AlIn3P2AsSb in #1, +2% [010] uniaxial strain | PBEsol | calculated E_gap 0.40 eV
Ag2SeO4 in Fddd | r2SCAN+rVV10 | calculated E_gap 0.74 eV
Mn5Al3 in #140 | PBEsol | calculated E_gap 0.00 eV
LaAu2Sn in #166 | BEEF-vdW | calculated E_gap 0.00 eV
Y3AsSe2 in #164 | HSE06 | calculated E_gap 0.00 eV
La2Sn2O7 in P21/c | HSE06 | calculated E_gap 3.64 eV; vs measured: La2Sn2O7 (pyrochlore, Fd-3m): band gap = 4.3 eV
ordered AlP0.4As0.6 in #44 | PBEsol | calculated E_gap 1.20 eV
FeNiCu2 in #99 | HSE06 | calculated E_gap 0.00 eV
TlBa6Ru2Nb3O18 in #164 | HSE06 | calculated E_gap 1.02 eV
Sr3(BO3)As in #194 | HSE06 | calculated E_gap 2.78 eV
TiTa2WReB4C3 in #156 | r²SCAN | calculated E_gap 0.00 eV
CaMoSe4 in #88, keeping the SrMoSe4 lattice | evGW@r2SCAN | calculated E_gap 1.49 eV